K$_3$Cu$_2$CoF$_9$ (P4/mmm)
functional: r2SCAN+U
average volume per atom: 13.1 Å³ per atom

ScCoAl$_2$ (Cmcm)
functional: r²SCAN
reflectance at 450 nm: 56 %
reflectance at 550 nm: 54 %
reflectance at 633 nm: 53 %
reflectance at 650 nm: 53 %